Calculated properties

trigonal AgBa3O9Te2 (P-3m1); DFT (r2SCAN); R at λ = 450 nm: 18 %; R at λ = 550 nm: 14 %; R at λ = 633 nm: 15 %; R at λ = 650 nm: 14 %
tetragonal Ca2Ga3NiPt4 (P-4m2); DFT (r2SCAN); modulus of rigidity (G): 35.0 GPa; Young modulus: 96.0 GPa; Poisson ratio: 0.37; density: 10.4 g/cm³; incompressibility K: 122 GPa
tetragonal AlBaFGe (P4/nmm), at T = 300 K; DFT (r2SCAN); median group velocity vg of the heat carriers in the most thermally resistive direction: 1.6 km s⁻¹; median relaxation time τ of the heat carriers in the most thermally resistive direction: 25 ps
SrN6(011) [Fddd] covered by CdS(110) [F-43m]; r²SCAN+rVV10; work of separation (WoS): 0.58 J m⁻²; shortest film–substrate distance: 2.37 angstrom; interface dipole: 0.21 eV
RbNdTa2O7 (P4/mmm), electrons; hybrid DFT (HSE06); Seebeck coefficient S at T = 900 K and doping concentration 1e+18 cm⁻³: -582 μV/K; Seebeck coefficient S at T = 900 K and doping concentration 1e+19 cm⁻³: -384 μV/K; Seebeck coefficient S at T = 900 K and doping concentration 1e+20 cm⁻³: -194 μV/K; Seebeck coefficient S at T = 900 K and doping concentration 1e+21 cm⁻³: -56 μV/K
monoclinic K2LiO6Pt2 (C2/m); DFT (r2SCAN); E_coh with spin-orbit coupling: 4.01 eV atom⁻¹
tetragonal Cu2GeMgTe4 (I-42m), Cr_{Mg} defect; r²SCAN+rVV10 with HSE06 band edges (remark: further charges may be stable); (-/0) defect level above the top of the valence band: 0.71 eV; (-/0) defect level below the bottom of the conduction band: 0.17 eV
monoclinic F7IRb2 (C2/c); DFT (r2SCAN); electron mass parallel to the c-axis: 2.5 mₑ; electron effective mass along b: 19 mₑ